{"formula": "FeSi", "sg": "Fm-3m", "xc": "MACE-MPA-0 (machine-learned potential)", "remark": "not the ground state", "unit cell volume [Å³]": 100.3, "number of formula units Z": 4}
{"formula": "Ag2 I6 Ir1", "sg": "#148", "xc": "r²SCAN+rVV10", "unit-cell volume (hexagonal axes) [Å³]": 859.4, "number of atoms in the cell": 27}
{"formula": "Al7 Co8 Zn1", "sg": "#221", "xc": "r²SCAN", "unit-cell volume (16 atoms) [Å³]": 182.2, "volume per atom [Å³]": 11.39}
{"formula": "Co3 Ni1 Si1 Sn1", "sg": "#156", "xc": "SevenNet-0 (machine-learned potential)", "unit-cell volume [Å³]": 73.54, "number of formula units Z": 1, "volume per atom [Å³]": 12.26}
{"formula": "N4 Nb1 Ta1 Zn1", "sg": "#74", "xc": "r²SCAN", "cell volume [Å³]": 331.3, "number of atoms in the cell": 28}
{"formula": "In1 La1 N1 Sr2", "sg": "#123", "xc": "r²SCAN+rVV10", "volume of the conventional unit cell [Å³]": 141.4, "number of atoms in the cell": 5}
{"formula": "iron disilicide (FeSi2)", "sg": "#64", "xc": "HSEsol", "unit cell volume (48 atoms) [Å³]": 567.8}
{"formula": "C20H13ClO2S", "sg": "P-1", "xc": "r²SCAN+rVV10", "cell volume (Z = 2) [Å³]": 755.5}
{"formula": "Cu4In3AlO8", "sg": "C2/m", "xc": "MACE-MPA-0+D3(BJ) (machine-learned potential)", "unit cell volume (32 atoms) [Å³]": 416.6}
{"formula": "TaNbAsP3", "sg": "Cm", "xc": "MACE-MPA-0 (machine-learned potential)", "volume of the conventional unit cell [Å³]": 197.7, "number of atoms in the cell": 12, "volume per atom [Å³]": 16.48}
{"formula": "Ca1 Hf2 S3 Se1", "sg": "#6", "xc": "r²SCAN", "unit cell volume (Z = 1) [Å³]": 153.9}
{"formula": "Co1 Ga8 Y2", "sg": "#123", "xc": "GGA-PBEsol", "volume of the unit cell [Å³]": 190.9, "number of formula units Z": 1}
{"formula": "Mo2 Na1 O8 Sc1", "sg": "#164", "xc": "r²SCAN", "unit cell volume (12 atoms) [Å³]": 185.8}
{"formula": "Mg2 Te5 Zn3", "sg": "#139", "xc": "MACE-MPA-0 (machine-learned potential)", "conventional cell volume (20 atoms) [Å³]": 504.4}
{"formula": "SiBiSe3", "sg": "R-3", "xc": "LDA", "volume of the unit cell (hexagonal axes) [Å³]": 770.3, "number of formula units Z": 6}
{"formula": "Li1 Te2 Y1", "sg": "#164", "xc": "r²SCAN", "volume of the unit cell [Å³]": 114.9, "number of atoms in the cell": 4}
{"formula": "Ga2 N8 Si3 Zn3", "sg": "#81", "xc": "r²SCAN+rVV10", "unit cell volume (Z = 1) [Å³]": 166.9}
{"formula": "Cl3 Hg8 I1 N4", "sg": "#164", "xc": "SOGGA", "cell volume V [Å³]": 427.2, "number of atoms in the cell": 16, "volume per atom [Å³]": 26.70}
{"formula": "Cu1 P2 Zr1", "sg": "#129", "xc": "MS-B86bl", "cell volume [Å³]": 120.0, "number of formula units Z": 2}
{"formula": "Al4Te4BrClI2", "sg": "P1", "xc": "HSE06+D3(BJ)", "unit-cell volume (12 atoms) [Å³]": 394.2, "volume per atom [Å³]": 32.85}
{"formula": "Ga2 P1 Sb1", "sg": "#26", "xc": "PET-OMat-S (machine-learned potential)", "volume of the unit cell [Å³]": 201.2, "number of formula units Z": 2}
{"formula": "AlAs", "sg": "Pa-3", "xc": "MACE-MPA-0 (machine-learned potential)", "volume of the unit cell (16 atoms) [Å³]": 349.1, "volume per atom [Å³]": 21.82}
{"formula": "C6 Co1 Cs2 K1 N6", "sg": "#225", "xc": "rSCAN", "cell volume V (64 atoms) [Å³]": 1511}
{"formula": "Bi1 Rh1 S1", "sg": "#198", "xc": "r²SCAN", "cell volume (Z = 4) [Å³]": 236.4}
{"formula": "rock-salt zirconium nitride", "xc": "TPSS", "volume of the unit cell (8 atoms) [Å³]": 96.82}
{"formula": "O6 Ti1 Zr2", "sg": "#14", "xc": "r²SCAN", "volume of the conventional unit cell [Å³]": 402.1, "number of atoms in the cell": 36}
{"formula": "KYMgCl6", "sg": "P312", "xc": "r²SCANh", "conventional cell volume [Å³]": 267.8, "number of formula units Z": 1}
{"formula": "SrSb2Te4", "sg": "P3121", "xc": "r²SCAN+rVV10", "cell volume [Å³]": 795.9, "number of atoms in the cell": 21}
{"formula": "C3 S8", "sg": "#2", "xc": "optB88-vdW", "unit cell volume (Z = 2) [Å³]": 450.5, "volume per atom [Å³]": 20.48}
{"formula": "In2Al3P5", "sg": "I-4m2", "xc": "GGA-PBEsol", "unit cell volume [Å³]": 445.5, "number of atoms in the cell": 20}
{"formula": "As1 S1 Sc1", "sg": "#129", "xc": "PET-OMat-S (machine-learned potential)", "unit cell volume [Å³]": 110.1, "number of atoms in the cell": 6}
{"formula": "Ge2 Sc1 Zn2", "sg": "#164", "xc": "r²SCAN", "cell volume V [Å³]": 92.80, "number of formula units Z": 1}